Calculated properties

formula	symmetry	method	result
Sc2Ge2Se2S3	P3m1	r2SCAN+rVV10	unit cell volume (9 atoms) 194.9 Å³
mu-Mo$_{6}$Fe$_{7}$	-	DFT-r2SCAN	unit cell volume (hexagonal axes) 518.3 Å³; number of atoms in the cell 39
TaV$_{2}$MoO$_{6}$	R3, no. 146	DFT-r2SCAN	conventional cell volume (hexagonal axes, 30 atoms) 321.1 Å³; volume per atom 10.70 Å³
TaVH$_{3}$	P4/nmm, no. 129	DFT-r2SCAN	unit-cell volume (Z = 2) 76.90 Å³
InSn$_{2}$Br$_{5}$	I4/mcm, no. 140	DFT-r2SCAN	unit cell volume 1029 Å³; number of formula units Z 4
Pt$_{2}$AgAu$_{5}$	I4/mmm, no. 139	HSE12	cell volume V 270.0 Å³; number of formula units Z 2
MoCuZn	P4mm	r2SCAN+SOC	cell volume V 81.40 Å³; number of formula units Z 2
NiWTe$_{4}$	P2$_{1}$/m, no. 11	r2SCAN+rVV10	cell volume V (Z = 2) 301.3 Å³